{"compound": "iron niobium telluride (FeNbTe3)", "space_group": "P2_1/m", "method": "r2SCAN+rVV10", "r2SCAN BTE mean free path Λ50 at 50% thermal conductivity accumulation at 300 K [nm]": 38.3, "four-phonon scattering fraction for heat-carrying modes at 300 K from the Boltzmann transport equation with r2SCAN [%]": 3.7}